Calculated properties

formula; space group; theory; result; experimental value
MgZn3Ga2; Immm; r2SCAN; "energy above hull 36 meV/atom; cohesive energy 2.02 eV/atom; states at Fermi level 0.26 per eV per atom; unenhanced Sommerfeld coefficient 3.60 mJ/(mol K²); density 5.91 g/cm³"; -
La2Rh3Al5; Ibam; r2SCAN; "energy above hull 59 meV/atom; cohesive energy 5.06 eV/atom; states at Fermi level 0.54 per eV per atom; unenhanced Sommerfeld coefficient 12.8 mJ/(mol K²); density 6.26 g/cm³"; -
Ti2CoNi5; Pbam, no. 55; r2SCAN; "energy above hull 25 meV/atom; cohesive energy 5.07 eV/atom; states at Fermi level 0.43 per eV per atom; unenhanced Sommerfeld coefficient 8.08 mJ/(mol K²); density 8.18 g/cm³"; -
NbNiCuZn; F-43m, no. 216; r2SCAN; "energy above hull 44 meV/atom; cohesive energy 4.25 eV/atom; states at Fermi level 0.35 per eV per atom; unenhanced Sommerfeld coefficient 3.28 mJ/(mol K²); density 8.81 g/cm³"; -
SrAl8; I4/mmm, no. 139; r2SCAN; "energy above hull 202 meV/atom; cohesive energy 3.34 eV/atom; states at Fermi level 0.37 per eV per atom; unenhanced Sommerfeld coefficient 7.92 mJ/(mol K²); density 2.92 g/cm³"; -
ThRhAl; P-62m; r2SCAN; "energy above hull 0.0 meV/atom; cohesive energy 5.94 eV/atom; states at Fermi level 0.55 per eV per atom; unenhanced Sommerfeld coefficient 3.87 mJ/(mol K²); density 9.76 g/cm³; formation energy with spin-orbit coupling -0.963 eV/atom"; -
Fe2Pd9Ag; P4/mmm, no. 123; r2SCAN; "energy above hull 18 meV/atom; cohesive energy 4.21 eV/atom; states at Fermi level 0.72 per eV per atom; unenhanced Sommerfeld coefficient 20.3 mJ/(mol K²); density 11.05 g/cm³"; -
CeCuGeH; P-3m1, no. 164; r2SCAN; "energy above hull 6 meV/atom; cohesive energy 4.15 eV/atom; states at Fermi level 0.64 per eV per atom; unenhanced Sommerfeld coefficient 6.04 mJ/(mol K²); density 7.30 g/cm³"; -
Ti3TaW; C2/m, no. 12; r2SCAN; "energy above hull 63 meV/atom; cohesive energy 5.97 eV/atom; states at Fermi level 1.19 per eV per atom; unenhanced Sommerfeld coefficient 14.05 mJ/(mol K²); density 9.97 g/cm³; formation energy with spin-orbit coupling 0.026 eV/atom"; -
NiPdGe; P-62m, no. 189; r2SCAN; "energy above hull 42 meV/atom; cohesive energy 4.61 eV/atom; states at Fermi level 0.26 per eV per atom; unenhanced Sommerfeld coefficient 1.86 mJ/(mol K²); density 9.84 g/cm³"; NiPdGe (PbFCl type, P4/nmm): density 9.74 g/cm³ (X-ray density, X-ray diffraction)
LaIr2Zn3; P6/mmm; r2SCAN; "energy above hull 0.0 meV/atom; cohesive energy 4.34 eV/atom; states at Fermi level 0.39 per eV per atom; unenhanced Sommerfeld coefficient 5.46 mJ/(mol K²); density 11.25 g/cm³; formation energy with spin-orbit coupling -0.555 eV/atom"; -
V7B4C4; Immm, no. 71; r2SCAN; "energy above hull 24 meV/atom; cohesive energy 6.57 eV/atom; states at Fermi level 0.29 per eV per atom; unenhanced Sommerfeld coefficient 10.2 mJ/(mol K²); density 5.67 g/cm³"; -